Q: What does DFT (r2SCAN) give for gallium arsenate (I-4)?
A: The bulk over shear modulus is 1.62, the longitudinal sound speed is 3.58 km/s, the transverse sound speed is 2.08 km/s, the mean sound speed is 2.31 km/s, the Debye temperature is 272 K and the minimum lattice thermal conductivity is 0.67 W/(m K).

Task: estimate the r2SCAN+U result for Mn1 O5 P1 (C2/c).
Answer: electron density of states mass 6.6 m_e, effective density of conduction states at 300 K 4.2e+20 per cm³, distance to the next conduction band of its spin 0.73 eV, hole mass 6.6 m_e, hole density of states mass 8.6 m_e and effective density of valence states at 300 K 6.4e+20 per cm³

Task: estimate the PET-OMAD-S+D3(BJ) (machine-learned potential) result for a nanosheet of scandium(III) selenide (P-3m1) (1L).
Answer: cleavage energy 0.59 J/m2

Task: estimate the DFT (r2SCAN) result for ordered NiGa0.75Al0.25 (P4/mmm).
Answer: unscreened plasma energy of free electrons 7.09 eV, least unscreened plasma energy over polarisations 6.82 eV, lowest plasmon 17.91 eV, sunlight absorbed by an opaque piece 39 %, daylight through a 10 nm film 36 % and width of hyperbolic range 0.00 eV

Task: estimate the DFT (r2SCAN) result for a random alloy of Ba0.631Ca0.369O (Fm-3m).
Answer: volume 18.6 Å³/atom

Task: estimate the r2SCAN+rVV10 result for YbI2 (P-3m1) (at 300 K).
Answer: frequency below which heat is carried in 100 nm grains (50%) 32 cm-1 and frequency below which heat is carried in 100 nm grains (90%) 56 cm-1

Q: What does PBEsol+DMFT at 300 K with a fixed double counting give for Fe1 Ge4 Mn3 (R3) (double counting: fixed, bands: pbesol, kelvin: 300)?
A: The magnetic ions' share of the states at the poorer edge of the gap by DMFT, taken as 0 if there is no gap or a wide band sets it is 0.00 %.

Q: What does r2SCAN with HSE06 band edges give for O on Br's site in BiCdS2Br (C2/m) (in the growth that favours it most)?
A: The formation energy with Fermi level in mid gap is 1.62 eV.

Q: What does PET-OMat-S+D3(BJ) (machine-learned potential) give for half-Heusler TiPtSn?
A: The formation energy is -0.83 eV/atom.

Task: estimate the hybrid DFT (HSE06) result for MoWN2 (P-6m2).
Answer: density of states within about 0.2 eV of the Fermi level 0.552 states/eV per atom and mean Fermi velocity 5.038 10⁵ m/s

Q: What does PET-OMAD-S (machine-learned potential) give for Ag2CuSbS4 (I-42m)?
A: The formation energy is -0.14 eV/atom.

Q: What does hybrid DFT (HSE06) give for C14H16O3S (P-1)?
A: The theoretical least direct gap is 4.40 eV and the theoretical band gap with spin-orbit coupling is 4.36 eV.